Calculated properties

Crystal  Symmetry  System  Theory  Remark  Result
Sn0.25V0.75O2  Pmma  random solid solution  r²SCAN+U  The cell didn't keep the structure that is given, since the atoms of one kind of site moved 0.18 Å together, so its values are those of a distorted form  mixing energy 23.9 meV per atom; interaction parameter of mixing Ω_mix 0.382 eV per shared site; net spin magnetic moment per atom 0.25 Bohr magnetons per atom; calculated density 5.30 g cm⁻³; (V − V_Vegard)/V_Vegard 0.3 %
Y0.767Sc0.233Se  Fm-3m  random solid solution  r2SCAN  -  mixing energy 11.5 meV per atom; interaction parameter of mixing Ω_mix 0.128 eV per shared site; calculated density 5.65 g cm⁻³; (V − V_Vegard)/V_Vegard 0.6 %
Mg0.886Hg0.114Te  F-43m  random solid solution  r²SCAN+rVV10  -  mixing energy 4.2 meV per atom; interaction parameter of mixing Ω_mix 0.083 eV per shared site; calculated density 4.26 g cm⁻³; (V − V_Vegard)/V_Vegard -0.1 %